Calculated properties

With PBEsol, we obtain for tetragonal YScIn6 (space group P4/mmm) a unit-cell volume of 186.2 Å³, a number of formula units Z of 1 and a volume per atom of 23.27 Å³. Calculations on GeO2 (space group I41/amd) with PET-OMAD-S (machine-learned potential) yield a cell volume (Z = 4) of 125.8 Å³. Calculations on cubic Cd3BeTe4 (space group P-43m) with r2SCAN+rVV10 yield a unit cell volume (8 atoms) of 249.3 Å³. Calculations on monoclinic Y4AsSbBi2 (space group P2/m) with LDA yield a unit cell volume of 218.1 Å³, a number of formula units Z of 1 and a volume per atom of 27.26 Å³. Calculations on hexagonal Rb4PCl (space group P-6m2) with PET-MAD-S 1.6 (machine-learned potential) yield a cell volume (6 atoms) of 215.7 Å³ and a volume per atom of 35.95 Å³. Calculations on pyrite-type SnN2 with PBEsol yield a cell volume V (12 atoms) of 131.9 Å³. Calculations on NiAs-type palladium monotelluride with PBEsol yield a conventional cell volume of 84.08 Å³ and a number of formula units Z of 2. Calculations on orthorhombic In3AlP3Sb (space group Pmm2) with PET-OMAD-S (machine-learned potential) yield a unit cell volume of 209.0 Å³, a number of formula units Z of 1 and a volume per atom of 26.13 Å³. Calculations on ZrSiO4 (space group Cmmm) with MACE-MPA-0 (machine-learned potential) yield a unit cell volume (Z = 2) of 126.6 Å³. Calculations on tetragonal ordered Mg0.5Cd0.5Te (space group P-4m2) with r2SCAN+rVV10 yield a unit cell volume (4 atoms) of 135.9 Å³. Calculations on hexagonal Y3Pt3As2 (space group P-62m) with r2SCAN yield a volume of the conventional unit cell (Z = 1) of 161.3 Å³. Calculations on Sn3Si (space group P3m1) with SevenNet-l3i5 (machine-learned potential) yield a volume of the unit cell of 127.5 Å³ and a number of formula units Z of 1. With vdW-DF, we obtain for orthorhombic BaTeSe (space group Fmmm) a unit cell volume of 928.1 Å³ and a number of formula units Z of 8. With PET-MAD-S 1.6 (machine-learned potential), we obtain for hexagonal KAuBr2 (space group P63/mmc) a unit cell volume of 345.9 Å³ and a number of atoms in the cell of 8. With r2SCAN, we obtain for Pr2Ni2I (space group P63/mmc) a unit-cell volume of 252.6 Å³ and a number of atoms in the cell of 10. With r2SCAN, we obtain for tetragonal MgZnO2 (space group P-4m2) a unit cell volume of 47.22 Å³ and a number of formula units Z of 1.